First-principles data

We ran r²SCAN on CsO₃ [P2₁/c, No. 14] and found that its S_vib(50 K) is 31.2 J/(mol K), its S_vib(100 K) is 69.2 J/(mol K), its S_vib(200 K) is 117.2 J/(mol K), its S_vib(298 K) is 148.4 J/(mol K), its S_vib(600 K) is 208.8 J/(mol K) and its S_vib(1000 K) is 257.2 J/(mol K). We ran r²SCAN on paramelaconite (Cu₄O₃) and found that its S_vib(50 K) is 18.9 J/(mol K), its S_vib(100 K) is 56.7 J/(mol K), its S_vib(200 K) is 121.1 J/(mol K), its S_vib(298 K) is 172.2 J/(mol K), its S_vib(600 K) is 280.0 J/(mol K) and its S_vib(1000 K) is 365.4 J/(mol K). We ran r²SCAN on NaCu3F7 [C2/c] and found that its S_vib(50 K) is 25 J/(mol K), its S_vib(100 K) is 86 J/(mol K), its S_vib(200 K) is 201 J/(mol K), its S_vib(298 K) is 288 J/(mol K), its S_vib(600 K) is 465 J/(mol K) and its S_vib(1000 K) is 602 J/(mol K). When InPSe₂S₂ [P1, No. 1] is calculated with r2SCAN+rVV10, the S_vib(50 K) is 31.2 J/(mol K), the S_vib(100 K) is 76.8 J/(mol K), the S_vib(200 K) is 148.2 J/(mol K), the S_vib(298 K) is 198.6 J/(mol K), the S_vib(600 K) is 296.4 J/(mol K) and the S_vib(1000 K) is 371.4 J/(mol K). We ran r²SCAN on Gd₂Si₂O₇ [P4₁2₁2, No. 92] and found that its S_vib(50 K) is 12 J/(mol K), its S_vib(100 K) is 48 J/(mol K), its S_vib(200 K) is 126 J/(mol K), its S_vib(298 K) is 195 J/(mol K), its S_vib(600 K) is 348 J/(mol K) and its S_vib(1000 K) is 477 J/(mol K). We ran r2SCAN+rVV10 on Cu₂MnSiTe₄ [I4̄2m, No. 121] and found that its S_vib(50 K) is 52.0 J/(mol K), its S_vib(100 K) is 127.2 J/(mol K), its S_vib(200 K) is 238.4 J/(mol K), its S_vib(298 K) is 312.0 J/(mol K), its S_vib(600 K) is 447.2 J/(mol K) and its S_vib(1000 K) is 548.0 J/(mol K). When PdAsS [P2₁3, No. 198] is calculated with r²SCAN, the S_vib(50 K) is 6.9 J/(mol K), the S_vib(100 K) is 27.0 J/(mol K), the S_vib(200 K) is 64.2 J/(mol K), the S_vib(298 K) is 90.6 J/(mol K), the S_vib(600 K) is 140.7 J/(mol K) and the S_vib(1000 K) is 178.5 J/(mol K). We ran r²SCAN on Sc₂Hf₃N₄ [P3̄m1, No. 164] and found that its S_vib(50 K) is 9.9 J/(mol K), its S_vib(100 K) is 44.1 J/(mol K), its S_vib(200 K) is 118.8 J/(mol K), its S_vib(298 K) is 182.7 J/(mol K), its S_vib(600 K) is 321.3 J/(mol K) and its S_vib(1000 K) is 431.1 J/(mol K). When VRh₃ [Pm3̄m, No. 221] is calculated with r²SCAN, the S_vib(50 K) is 6.8 J/(mol K), the S_vib(100 K) is 34.0 J/(mol K), the S_vib(200 K) is 86.0 J/(mol K), the S_vib(298 K) is 122.0 J/(mol K), the S_vib(600 K) is 189.6 J/(mol K) and the S_vib(1000 K) is 240.0 J/(mol K). We ran r2SCAN+U on La₄Co₃MnO₁₂ [P1̄, No. 2] and found that its S_vib(50 K) is 28 J/(mol K), its S_vib(100 K) is 106 J/(mol K), its S_vib(200 K) is 282 J/(mol K), its S_vib(298 K) is 430 J/(mol K), its S_vib(600 K) is 740 J/(mol K) and its S_vib(1000 K) is 986 J/(mol K). When Si [C2/m, No. 12] is calculated with r²SCAN, the S_vib(50 K) is 0.9 J/(mol K), the S_vib(100 K) is 4.2 J/(mol K), the S_vib(200 K) is 12.1 J/(mol K), the S_vib(298 K) is 19.3 J/(mol K), the S_vib(600 K) is 34.6 J/(mol K) and the S_vib(1000 K) is 46.9 J/(mol K). In experiments on Si (cubic, Fd-3m), the standard entropy is 4.5 cal/(mol K). We ran r2SCAN+U on Sr2CrO4Cl [Pbcm] and found that its S_vib(50 K) is 18.4 J/(mol K), its S_vib(100 K) is 61.6 J/(mol K), its S_vib(200 K) is 141.6 J/(mol K), its S_vib(298 K) is 201.6 J/(mol K), its S_vib(600 K) is 324.0 J/(mol K) and its S_vib(1000 K) is 421.6 J/(mol K). When ZnBeSe2 [Pna21] is calculated with r²SCAN, the S_vib(50 K) is 11.2 J/(mol K), the S_vib(100 K) is 36.8 J/(mol K), the S_vib(200 K) is 81.6 J/(mol K), the S_vib(298 K) is 114.4 J/(mol K), the S_vib(600 K) is 179.2 J/(mol K) and the S_vib(1000 K) is 229.2 J/(mol K). When CsCl-type ScAg is calculated with r²SCAN, the S_vib(50 K) is 13.6 J/(mol K), the S_vib(100 K) is 34.6 J/(mol K), the S_vib(200 K) is 64.2 J/(mol K), the S_vib(298 K) is 83.0 J/(mol K), the S_vib(600 K) is 117.2 J/(mol K) and the S_vib(1000 K) is 142.6 J/(mol K). We ran r²SCAN on CsCa(N₃)₃·H₂O [P1̄, No. 2] and found that its S_vib(50 K) is 46 J/(mol K), its S_vib(100 K) is 119 J/(mol K), its S_vib(200 K) is 232 J/(mol K), its S_vib(298 K) is 316 J/(mol K), its S_vib(600 K) is 493 J/(mol K) and its S_vib(1000 K) is 641 J/(mol K). When HoAgTe₂ [P4̄2₁m, No. 113] is calculated with r2SCAN+rVV10, the S_vib(50 K) is 39.6 J/(mol K), the S_vib(100 K) is 90.0 J/(mol K), the S_vib(200 K) is 152.8 J/(mol K), the S_vib(298 K) is 191.6 J/(mol K), the S_vib(600 K) is 260.8 J/(mol K) and the S_vib(1000 K) is 311.6 J/(mol K).